DFT results

* NaGaHfBr6 (P-31c): r2SCAN + SOC valence-band spin splitting 0.00 meV, valence-band spin-splitting coefficient α 0.00 eV Å, CB spin splitting 0.00 meV, spin-splitting strength α in the conduction band 0.00 eV Å
* Mg4Hg4SeSTe6 (Cm): DFT (PBEsol) heat of formation -0.50 eV atom⁻¹
* half-Heusler SnNiHf (F-43m), boron on the tin site: r2SCAN with HSE06 band edges trap level Et − Ev (1-/0) 0.03 eV, trap depth Ec − Et (1-/0) 0.43 eV
* NpCaO₄ (C2/m): r2SCAN+U average volume per atom 12.8 Å³ per atom
* HgCu₂Cs₃Cl₉ (P-3m1): r2SCAN+U+rVV10 dNN(Cu–Cl) 2.44 Å, dNN(Hg–Cl) 2.63 Å, dNN(Cs–Cl) 3.52 Å
* GaCoLa (P2₁/c): r2SCAN meta-GGA electric field gradient Vzz at La 17.9 ×10²¹ V/m², η of the EFG at La 0.17, magnitude of the La quadrupole coupling constant 89.3 MHz, highest NQR transition frequency for La 19.1 MHz, electric field gradient Vzz at Co 10.3 ×10²¹ V/m², η of the EFG at Co 0.24
* Al₄As₂O₉ (Pbam): r2SCAN meta-GGA DOS effective mass md* of the conduction band 0.87 m_e, effective density of states in the conduction band at 300 K 2e+19 cm^-3, splitting between the lowest and second-lowest conduction bands 0.55 eV, hole effective mass mh* 4.2 m_e, mdh* 7.9 m_e, valence band effective density of states Nv at 300 K 5.5e+20 cm^-3
* Sn₂OCN₂ (Pccn), interstitial hydrogen atom: r2SCAN with HSE06 band edges emission FWHM at 300 K for electron capture in charge state 0 0.54 eV